crystal	symmetry	theory	result
TaMoTe4	Pmn2_1, no. 31	vdW-DF-cx	conventional cell volume 302.9 Å³; number of formula units Z 2
YAuH2	P-6m2, no. 187	PBE	conventional cell volume (4 atoms) 53.24 Å³